DFT results

At the DFT-r2SCAN level, Au1 Ba1 Ge1 (space group P6₃/mmc, no. 194) shows a cell volume of 169.4 Å³ and a number of atoms in the cell of 6. According to r²SCAN+rVV10, As1 Cu4 Na1 (space group Cmcm, no. 63) has a volume of the conventional unit cell (24 atoms) of 359.3 Å³. According to PET-OMat-S (machine-learned potential), Ga3 Rh1 Sc2 (space group P6₃/mmc, no. 194) has a volume of the unit cell (Z = 2) of 204.0 Å³ and a volume per atom of 17.00 Å³. At the DFT-r2SCAN level, RaTe (space group Fm-3m) shows a unit cell volume (Z = 4) of 383.4 Å³ and a volume per atom of 47.93 Å³. At the PET-OMat-S (machine-learned potential) level, Hf1 Zn1 Zr4 (space group P4/mmm, no. 123) shows a unit cell volume of 130.0 Å³ and a number of formula units Z of 1. According to r²SCAN+D3(BJ), Al2 Mg2 S3 Te2 (space group P3̄m1, no. 164) has a unit-cell volume of 214.6 Å³ and a number of atoms in the cell of 9. At the DFT-r2SCAN level, double perovskite Ba₂YSbO₆ shows a volume of the unit cell of 599.8 Å³ and a number of formula units Z of 4. According to DFT-r2SCAN, ZrCu2Ni2In (space group P-4m2) has a cell volume V (Z = 2) of 167.9 Å³ and a volume per atom of 13.99 Å³.